Al2AsGa8PSb8 (space group Cm)
functional: r²SCAN
mean distance from As to its 4 nearest neighbours: 2.556 Å
mean distance from P to its 4 nearest neighbours: 2.487 Å